Computed values

When TiRhCoCd (F-43m) is calculated with GGA-PBEsol, the cell volume V is 226.4 Å³ and the number of formula units Z is 4. When C20H18F4N2NiO6 (P-1) is calculated with r2SCAN+rVV10, the cell volume V (51 atoms) is 500.8 Å³.